First-principles data

With r²SCAN, we obtain for hexagonal HfTiSnC (P63mc) a mean imaginary dielectric constant ε₂ due to interband transitions at wavelengths of 800 to 2500 nm of 24.

Calculations on hexagonal Hf3Co2In3 (P-62m) with r²SCAN yield a mean imaginary dielectric constant ε₂ due to interband transitions at wavelengths of 800 to 2500 nm of 30.

With r²SCAN, we obtain for tetragonal BaRhPF (P4/nmm) a mean imaginary dielectric constant ε₂ due to interband transitions at wavelengths of 800 to 2500 nm of 4.7.

With r²SCAN, we obtain for ThFe4Al8 (I4/mmm) a mean imaginary dielectric constant ε₂ due to interband transitions at wavelengths of 800 to 2500 nm of 40.

With r²SCAN, we obtain for triclinic Rh2Ir7Pt (P-1) a mean imaginary dielectric constant ε₂ due to interband transitions at wavelengths of 800 to 2500 nm of 71.

With r²SCAN, we obtain for tetragonal Mg3Pd12Sn (P4/mmm) a mean imaginary dielectric constant ε₂ due to interband transitions at wavelengths of 800 to 2500 nm of 47.

With r²SCAN, we obtain for Sc2InAl2 (P4/mbm) a mean imaginary dielectric constant ε₂ due to interband transitions at wavelengths of 800 to 2500 nm of 39.

Calculations on tetragonal Ti2NbGe2 (P4/mbm) with r²SCAN yield a mean imaginary dielectric constant ε₂ due to interband transitions at wavelengths of 800 to 2500 nm of 34.

Calculations on orthorhombic NiRu5Ga6 (Immm) with r²SCAN yield a mean imaginary dielectric constant ε₂ due to interband transitions at wavelengths of 800 to 2500 nm of 20.

With r2SCAN+rVV10, we obtain for Sr2Y4Sb3N2 (I4/mmm) a mean imaginary dielectric constant ε₂ due to interband transitions at wavelengths of 800 to 2500 nm of 5.2.

Calculations on tetragonal VPt (P4/mmm) with r²SCAN yield a mean imaginary dielectric constant ε₂ due to interband transitions at wavelengths of 800 to 2500 nm of 31.

With r²SCAN, we obtain for monoclinic MoRhPt3 (Cm) a mean imaginary dielectric constant ε₂ due to interband transitions at wavelengths of 800 to 2500 nm of 80.